DFT results

Crystal, Symmetry, Functional, Result
GePS, Pnna, r2SCAN+rVV10 shifted to the HSE06 gap, refractive index along the a axis at 589 nm 2.98; index of refraction along b at a wavelength of 589 nm 3.09; RI at 589 nm (along c) 2.91
As1 F1 Se2 Sr1, #129, r2SCAN+rVV10 shifted to the HSE06 gap, no(589 nm) 1.20; RI at 589 nm (along c) 2.83
Au1 Ba1 F1 Se1, #67, r2SCAN shifted to the HSE06 gap, refractive index along the a axis at 589 nm 2.47; index of refraction along b at a wavelength of 589 nm 2.75; RI at 589 nm (along c) 2.49
Fr4 O8 P2 Pd1, #2, r2SCAN shifted to the HSE06 gap, index of refraction at 45° to the a-axis for a wavelength of 589 nm 1.66; n(589 nm) at 36° from c 1.67; n(589 nm) at 51° from the b axis 1.79
francium magnesium indium fluoride (FrMgInF6), #74, r2SCAN shifted to the HSE06 gap, refractive index along the a axis at 589 nm 1.48; index of refraction along b at a wavelength of 589 nm 1.47; RI at 589 nm (along c) 1.48
AgBi4F13, I-4, r2SCAN shifted to the HSE06 gap, no(589 nm) 1.80; RI at 589 nm (along c) 1.81
Sm3InS6, Pnnm, r2SCAN shifted to the HSE06 gap, refractive index along the a axis at 589 nm 2.85; index of refraction along b at a wavelength of 589 nm 2.99; RI at 589 nm (along c) 2.90
Sc3SnS6, R-3, r2SCAN shifted to the HSE06 gap, no(589 nm) 3.34; RI at 589 nm (along c) 2.74
Al2 Br8 Ge1, #12, r2SCAN+rVV10 shifted to the HSE06 gap, index of refraction along b at a wavelength of 589 nm 1.94; n(589 nm) at 31° from c 2.03; index of refraction at 27° to the a-axis for a wavelength of 589 nm 2.05
calcium cobalt oxide (Ca3Co2O7), #9, r2SCAN+U shifted to the HSE06 gap, RI at 589 nm (along c) 2.69; refractive index n for 589 nm light polarised nearly perpendicular to (010) 3.19; refractive index at 589 nm nearly normal to the bc plane 3.46
cesium rubidium aluminum sulfide (CsRb2AlS3), #12, r2SCAN+rVV10 shifted to the HSE06 gap, n(589 nm) at 35° from c 1.91; index of refraction along b at a wavelength of 589 nm 1.94; index of refraction at 50° to the a-axis for a wavelength of 589 nm 1.95
barium trisulfide, #41, r2SCAN+rVV10 shifted to the HSE06 gap, refractive index along the a axis at 589 nm 2.26; index of refraction along b at a wavelength of 589 nm 2.41; RI at 589 nm (along c) 2.26
GdAgS2, P41212, r2SCAN shifted to the HSE06 gap, no(589 nm) 2.68; RI at 589 nm (along c) 2.63
C14H12ClNO3S, #2, r2SCAN+rVV10 shifted to the HSE06 gap, n(589 nm) at 40° from c 1.67; n(589 nm) at 43° from the b axis 1.85; index of refraction at 39° to the a-axis for a wavelength of 589 nm 1.92
lead magnesium sulfide (PbMgS2), #166, r2SCAN shifted to the HSE06 gap, no(589 nm) 3.05; RI at 589 nm (along c) 3.42
potassium americium oxide (K6AmO6), #148, r2SCAN shifted to the HSE06 gap, no(589 nm) 1.92; RI at 589 nm (along c) 1.88
Bi2TeS5, Cmcm, r2SCAN+rVV10 shifted to the HSE06 gap, refractive index along the a axis at 589 nm 4.70; index of refraction along b at a wavelength of 589 nm 3.41; RI at 589 nm (along c) 3.66
MgNiVO(PO4)2, Pnma, r2SCAN+U shifted to the HSE06 gap, refractive index along the a axis at 589 nm 1.82; index of refraction along b at a wavelength of 589 nm 1.76; RI at 589 nm (along c) 1.86
indium tin sulfide (InSnS3), #162, r2SCAN+rVV10 shifted to the HSE06 gap, no(589 nm) 3.45; RI at 589 nm (along c) 3.02
cesium lithium cadmium fluoride (CsLiCdF4), #11, r2SCAN shifted to the HSE06 gap, index of refraction along b at a wavelength of 589 nm 1.51; index of refraction at 18° to the a-axis for a wavelength of 589 nm 1.51; n(589 nm) at 25° from c 1.52
barium silver hafnium selenide (Ba2Ag2HfSe5), #12, r2SCAN+rVV10 shifted to the HSE06 gap, index of refraction at 3° to the a-axis for a wavelength of 589 nm 2.94; index of refraction along b at a wavelength of 589 nm 3.07; refractive index at 589 nm for light polarized nearly perpendicular to the ab plane 3.59
Ca3 O12 Si3 V2, #2, r2SCAN+U shifted to the HSE06 gap, n(589 nm) at 28° from c 1.82; n(589 nm) at 30° from the b axis 1.83; index of refraction at 24° to the a-axis for a wavelength of 589 nm 1.84
Hg2NBr, P63/mmc, r2SCAN+rVV10 shifted to the HSE06 gap, no(589 nm) 2.25; RI at 589 nm (along c) 2.27
Li2YPuS4, P2/m, r2SCAN shifted to the HSE06 gap, refractive index at 589 nm nearly normal to the bc plane 2.45; index of refraction along b at a wavelength of 589 nm 2.82; n(589 nm) at 8° from c 2.81
stannite Cu2CdSnTe4, -, r2SCAN+rVV10 shifted to the HSE06 gap, no(589 nm) 2.91; RI at 589 nm (along c) 2.96
Re2O5(SO4)2, Pbcm, r2SCAN+rVV10 shifted to the HSE06 gap, refractive index along the a axis at 589 nm 2.06; index of refraction along b at a wavelength of 589 nm 2.09; RI at 589 nm (along c) 2.14
lead magnesium nickel oxide (PbMgNiO4), #74, r2SCAN+U shifted to the HSE06 gap, refractive index along the a axis at 589 nm 2.06; index of refraction along b at a wavelength of 589 nm 2.10; RI at 589 nm (along c) 2.17
Br1 Cl1 Fe1, #36, r2SCAN+U+rVV10 shifted to the HSE06 gap, refractive index along the a axis at 589 nm 2.07; index of refraction along b at a wavelength of 589 nm 2.03; RI at 589 nm (along c) 1.96
cesium zinc titanium selenide (Cs2ZnTiSe4), #70, r2SCAN+rVV10 shifted to the HSE06 gap, refractive index along the a axis at 589 nm 2.40; index of refraction along b at a wavelength of 589 nm 2.25; RI at 589 nm (along c) 2.22
Bi1 Ge1 Rb1 S4, #14, r2SCAN+rVV10 shifted to the HSE06 gap, refractive index at 589 nm for light polarized nearly perpendicular to the ab plane 2.56; index of refraction along b at a wavelength of 589 nm 2.73; index of refraction at 8° to the a-axis for a wavelength of 589 nm 2.77
C11H11ClN2O4, P21, r2SCAN+rVV10 shifted to the HSE06 gap, index of refraction at 22° to the a-axis for a wavelength of 589 nm 1.66; index of refraction along b at a wavelength of 589 nm 1.71; n(589 nm) at 18° from c 1.87
Cr1 Cs2 N5 O15, #154, r2SCAN+U shifted to the HSE06 gap, no(589 nm) 1.69; RI at 589 nm (along c) 1.59